DFT (r2SCAN) predicts that rhombohedral Bi (space group R-3m) has a unit cell volume (hexagonal axes, 6 atoms) of 219.5 Å³.